Compound, Space group, Method, Result
MoRuAl, I4mm, DFT-r2SCAN, unit cell volume 85.06 Å³; number of atoms in the cell 6
A15 V3Si, Pm-3n, DFT-PBE, cell volume (8 atoms) 104.7 Å³; volume per atom 13.09 Å³
TaNbS5, Cmcm, vdW-DF-cx, cell volume V (Z = 4) 938.4 Å³
Sc₄Se₃S₃, C2/m, MACE-MPA-0+D3(BJ) (machine-learned potential), volume of the conventional unit cell (20 atoms) 434.2 Å³; volume per atom 21.71 Å³
CsSnCl3, P21/c, DFT-PBE, unit cell volume 774.2 Å³; number of formula units Z 4; volume per atom 38.71 Å³
BeZn₃Te₄, P2₁/m, r2SCAN+rVV10, unit-cell volume 433.3 Å³; number of atoms in the cell 16
PbSn₅C₄Ge₂, P1, DFT-PBEsol, unit cell volume 238.7 Å³; number of atoms in the cell 12; volume per atom 19.89 Å³
hcp sodium, -, DFT-r2SCAN, volume of the conventional unit cell 75.35 Å³; number of atoms in the cell 2
potassium metavanadate, P4mm, r2SCAN+rVV10, cell volume V 64.40 Å³; number of formula units Z 1; volume per atom 12.88 Å³
Ga₂SiTe, I4̄2d, r2SCAN-L, cell volume V 412.9 Å³; number of atoms in the cell 16
Ni₂TiSi₆, Immm, MACE-MPA-0 (machine-learned potential), unit-cell volume (Z = 2) 254.2 Å³; volume per atom 14.12 Å³
Zn₃MgSe₄, P4̄3m, DFT-PBEsol, volume of the conventional unit cell (8 atoms) 186.5 Å³
Cd₅S₂Se₃, C2, MACE-MPA-0 (machine-learned potential), volume of the conventional unit cell (20 atoms) 571.8 Å³
Al3GaP2Bi2, C2, DFT-PBEsol, conventional cell volume 405.3 Å³; number of formula units Z 2
SiSn, P6₃mc, DFT-PBEsol, unit cell volume (16 atoms) 430.9 Å³
Pb2O3, Pnma, DFT-r2SCAN, conventional cell volume 300.0 Å³; number of atoms in the cell 20; volume per atom 15.00 Å³
NbCrP, P-62m, DFT-r2SCAN, unit cell volume 123.0 Å³; number of atoms in the cell 9
MgSc2O4, Fd-3m, DFT-PBEsol, unit cell volume 663.3 Å³; number of atoms in the cell 56
Ca₂RbCsAs₂, P4mm, PBE0, cell volume (6 atoms) 217.7 Å³
Os₂TiZr, P4/mmm, DFT-r2SCAN, volume of the conventional unit cell (4 atoms) 64.32 Å³
Li3La, P4/mmm, DFT-PBE, conventional cell volume (4 atoms) 107.4 Å³
Zn₂Cu₂Ge₃I₁₂, C2/m, r2SCAN+rVV10, cell volume (Z = 2) 1289 Å³
SnZnO₂, P4mm, DFT (LDA), cell volume 64.45 Å³; number of formula units Z 1
Sc5AlN6, Cmmm, DFT-PBEsol, unit-cell volume 257.8 Å³; number of atoms in the cell 24